DFT results

Calculations on Sc3SiC3 in Cmcm, No. 63 with DFT (r2SCAN) yield an average atomic basin volume of scandium from Bader analysis of 10.1 Å³, an average atomic basin volume of silicon from Bader analysis of 10.9 Å³ and an average atomic basin volume of carbon from Bader analysis of 17.2 Å³. With DFT (r2SCAN), we obtain for Y2Cu3ZnGe4 in P-4m2, No. 115 an average interband contribution to Im(ε) in the 800–2500 nm range of 24. With DFT (r2SCAN), we obtain for Te2SO7 in Pmn2_1, No. 31 (remark: signs depend on the cell's orientation) a nonlinear optical coefficient d33 of -4.39 pm/V, a nonlinear optical coefficient d31 of -3.03 pm/V and a nonlinear optical coefficient d32 of 0.96 pm/V. Calculations on LiBa2PaS5 in Cmc2_1, No. 36 with r2SCAN+rVV10 yield a hull distance of 18 meV/atom, an atomisation energy per atom of 5.23 eV per atom, a density of 4.74 g/cc and a formation energy with SOC of -2.089 eV per atom. Calculations on AuSn(10-10) (P6_3/mmc) on top of MgMoO4(110) (C2/m) with r2SCAN+rVV10 (remark: this method failed a lab check: work of separation) yield a separation work of 0.30 J/m2. With r2SCAN+rVV10, we obtain for CuZn(110) on LaB6(111) (calcium hexaboride structure) an ideal work of separation (W_sep) of 1.67 J/m2, a W_adh (upper limit 2 × metal surface energy) of 1.67 J/m2, a θ_c of 88 ° and an interface spacing of 1.80 angstrom. With HSE06 + SOC, we obtain for ThGeS in I4/mmm a conductivity-to-relaxation-time ratio (undoped, a direction, 300 K) of 620 ×10¹⁸ per Ω m s, a conductivity-to-relaxation-time ratio (undoped, a direction, 600 K) of 580 ×10¹⁸ per Ω m s, a conductivity-to-relaxation-time ratio (undoped, a direction, 900 K) of 560 ×10¹⁸ per Ω m s, an undoped electrical conductivity over relaxation time along the c axis at 300 K of 36 ×10¹⁸ per Ω m s, an undoped electrical conductivity over relaxation time along the c axis at 600 K of 35 ×10¹⁸ per Ω m s and an undoped electrical conductivity over relaxation time along the c axis at 900 K of 35 ×10¹⁸ per Ω m s. Calculations on SrTeSe2 in Pm with r2SCAN+rVV10 and r2SCAN yield a band center of the strongest IR absorption of 156 cm-1, an I_IR of the strongest band of 256 km/mol, a total integrated IR intensity of 1236 km/mol and a highest infrared-active longitudinal optical mode frequency of 204 cm-1. With r2SCAN shifted to the HSE06 gap, we obtain for CsUBS4 in P21/m an index of refraction at 589 nm almost perpendicular to the ab-plane of 2.29, a refractive index n along [010] at λ = 589 nm of 2.61 and a refractive index at 589 nm for light polarized at 5° to a of 2.63. With r2SCAN+rVV10, we obtain for LiI·2H2O in P-1 a minimum oxygen–hydrogen bond distance d_min of 0.97 angstrom, a minimum lithium–oxygen bond distance d_min of 2.02 angstrom and a minimum hydrogen–iodine bond distance d_min of 2.53 angstrom. With r2SCAN with HSE06 band edges, we obtain for a Cd_P center in chalcopyrite CdSiP2 a no. of unpaired e⁻ (charge +2) of 1, a no. of unpaired e⁻ (charge +1) of 0.00, a no. of unpaired e⁻ (charge 0) of 1 and a no. of unpaired e⁻ (charge -1) of 0.00. Calculations on Sc2CH2 in P-3m1, No. 164 (cell parameters taken from Sc2CF2) with rVV10 yield a computed energy band gap of 0.00 eV.